the magnesium tantalum oxide Mg3Ta6O11 [P-3m1] was studied in DFT (r2SCAN), where its frequency of the strongest IR mode equals 610 cm-1, its maximum IR mode intensity equals 4085 km/mol, its summed IR intensity ΣI_IR equals 16628 km/mol and its maximum polar-mode LO frequency ω_LO equals 726 cm-1.
Within DFT (r2SCAN), the strontium niobium oxide SrNb6O16 [Amm2] is found to have a calculated density of 5.04 g/cm3.
the copper cadmium aluminum sulfide CuCd2AlS4 [I-4] was studied in rev-vdW-DF2 (remark: doubtful: the result may have an error that comes from the set-up or the analysis), where its elastic tensor component C44 equals -19.27 GPa.
intermetallic TiPtAu [P4/nmm] was studied in r²SCAN+rVV10, where its formation energy from the elements equals -0.79 eV/atom.
the sodium gallium aluminum sulfide Na2GaAlS4 [I-4] was studied in DFT (r2SCAN), where its energy above the convex hull equals 1 meV per atom, its cohesive energy per atom equals 3.83 eV/atom and its calculated density equals 2.49 g/cm3.
the MgF2(100) [P42/mnm]/BiAlO3(11-20) [R3c] interface was studied in r²SCAN+rVV10, where its shortest film–substrate distance equals 1.85 Å.
the TaN(11-20) [P-6m2]/ScAlN2(100) [Pmc21] [wurtzite (11-20)] interface was studied in r²SCAN+rVV10, where its shortest film–substrate distance equals 2.05 Å and its potential step due to the interface dipole equals 0.09 eV.
Within DFT (r2SCAN), a (001)-oriented surface of intermetallic VFe2Pd6 [Fmmm] (11.5 Å thick) (remark: doubtful) is found to have a work function Φ of 4.66 eV.
Ra2Eu(BO3)2 [C2/m] was studied in DFT (r2SCAN), where its DOS at the Fermi level equals 0.044 per eV per atom.
the hafnium titanium oxide Hf2Ti2O [P4/mmm] (ε_[110] = +1%, uniaxial) was studied in rSCAN, where its density of states within about 0.2 eV of the Fermi energy equals 0.703 states/eV per atom, its strain energy per atom equals 0.770 meV per atom and its applied uniaxial stress (σ > 0 for tension) equals 2.234 GPa.
the barium strontium vanadium sulfide BaSrVS4 [P21/m] was studied in DFT (r2SCAN), where its mean V spin magnetic moment including the spin polarization it induces equals 1 μB.
Within hybrid DFT (HSE06), the chromium tantalum sulfide CrTa4S8 [P63/mmc] is found to have a theoretical electronic band gap of 0.00 eV.
Within DFT (r2SCAN), chalcopyrite AgGaTe2 (ε_biax = +3% in the (110) plane) is found to have a theoretical electronic band gap of 0.62 eV. As measured, unstrained AgGaTe2 (chalcopyrite, I-42d) has a band gap of 1.32 eV (direct).
the tantalum ruthenium boride Ta2Ru6B [Fm-3m] was studied in DFT (r2SCAN), where its theoretical electronic band gap equals 0.00 eV.
Within DFT (r2SCAN), the copper vanadium oxide CuV2O6 [P-1] is found to have an average Bader volume of Cu of 9.8 Å3, an average Bader volume of V of 7.1 Å3 and an average Bader volume of O of 14.4 Å3.
intermetallic Ni2TiAl [Fm-3m] was studied in DFT (r2SCAN), where its theoretical electronic band gap equals 0.00 eV. Experiment gives it a band gap of 0 eV (Heusler, a metal, no gap).
Within r²SCAN+SOC, electrons in Gd2S3-type Sc2O3 [Pnma] is found to have a thermopower S with 1e+18 carriers/cm³ at 600 K of -564 μV K⁻¹, a thermopower S with 1e+19 carriers/cm³ at 600 K of -367 μV K⁻¹, a thermopower S with 1e+20 carriers/cm³ at 600 K of -181 μV K⁻¹ and a thermopower S with 1e+21 carriers/cm³ at 600 K of -53 μV K⁻¹.
UOCl [R-3m] was studied in hybrid DFT (HSE06), where its theoretical electronic band gap equals 0.34 eV.
intermetallic MgZrIrCo [F-43m] (ε_biax = +1.5% in the (110) plane) was studied in DFT (r2SCAN), where its calculated density equals 9.660 g/cm3, its average nearest-neighbour interatomic distance equals 2.710 Å, its minimum first-shell distance around Zr equals 2.709 Å, its longest Zr–X distance (X = first-shell neighbor) equals 2.763 Å and its lattice strain perpendicular to the (110) planes equals -1.127 %.
intermetallic Ni2IrPt2 [P63/mmc] was studied in DFT (r2SCAN), where its bulk modulus equals 245 GPa.
half-Heusler LaPdBi was studied in optB88-vdW, where its volume per atom equals 27.9 Å^3/atom.
Within DD-RSH-CAM, interstitial H in PdB2O4 [I-42d] is found to have a (1+/0) donor level above the valence band of 3.42 eV and a (1+/0) donor level below the conduction band of 1.42 eV.
Within DFT (r2SCAN), the rubidium silver zirconium sulfide RbAgZrS3 [P21/m] is found to have a magnetic moment per atom of 0.00 μB per atom.
Within PET-OMAD-S (machine-learned potential), intermetallic Mg3In2Sn3 [Immm] is found to have an arithmetic mean of the Voigt and Reuss shear moduli of 10.12 GPa, a polycrystalline Young's modulus (Hill) of 28.25 GPa, a Poisson's ratio (Voigt–Reuss–Hill average) of 0.396, a polycrystalline longitudinal elastic wave velocity v_l of 3.187 km/s, a polycrystalline shear wave velocity of 1.323 km/s and a Θ_D (elastic) of 155.3 K.
Within DFT (r2SCAN), intermetallic Ni2Ru [C2/m] is found to have a calculated density of 10.41 g/cm3, an E_compound − E_competing phases of 107 meV per atom, a cohesive energy per atom of 5.09 eV/atom and a total density of states (TDOS) at E_F of 1.10 per eV per atom.
the rubidium nickel rhodium chloride RbNiRhCl6 [P312] was studied in r²SCAN+U+rVV10, where its m_n* parallel to the (001) plane equals 11 m0 and its electron m* (∥ c) equals 10 m0.
CoVAsO6 [P-31c] was studied in r²SCAN+U (remark: has imaginary modes), where its most negative phonon frequency equals -82 cm-1 and its phonon cutoff frequency equals 739 cm-1.
Within hybrid DFT (HSE06), a (010)-oriented surface of Ag2SnGeS4 [Pmn21] (terminated by 2 S over 2 Ag, from the bulk band edges) is found to have a CBM depth below vacuum of 3.72 eV.
Within DFT (r2SCAN), intermetallic Hf5GaSn3 [P63/mcm] is found to have an average interband ε₂ between 800 and 2500 nm of 25.
Within M05-2X, C4H5N2O3P [P21/c] (4 GPa) is found to have a theoretical electronic band gap of 6.76 eV.
Sr2Ga2SiO7 [P21] was studied in DFT (r2SCAN) (remark: signs depend on the cell's orientation), where its electronic contribution to the Pockels coefficient r63 equals -0.01 pm/V, its electronic contribution to the Pockels coefficient r52 equals -0.01 pm/V, its electronic contribution to the Pockels coefficient r32 equals 0.06 pm/V, its electronic contribution to the Pockels coefficient r22 equals -0.18 pm/V, its electronic contribution to the Pockels coefficient r41 equals -0.01 pm/V and its electronic contribution to the Pockels coefficient r61 equals -0.08 pm/V.
Within r²SCAN+rVV10, the potassium strontium rhodium chloride KSrRhCl6 [P-31c] is found to have an ab-plane hole mass of 8.9 m0 and a hole eff. mass (c direction) of 5.6 m0.